First-principles data

DFT (PBEsol) predicts that Ta2WZrC4 [#65] has a lowest ω_opt(Γ) (< 0 if imaginary) of 77.56 cm^-1.

DFT (r2SCAN) predicts that Y2Pt9In [#123] has an average interband dielectric loss factor ε″ over the 800–2500 nm band of 34.

AM05 gives rocksalt europium telluride an a-axis length of 6.405 Å. As measured, EuTe (Fm-3m) has a = 6.6 Å (NaCl type, 298 K).

MACE-MPA-0 (machine-learned potential) gives ordered RuNiGe0.5Si0.5 [#99] a lowest ω_opt(Γ) (< 0 if imaginary) of 104.9 cm^-1.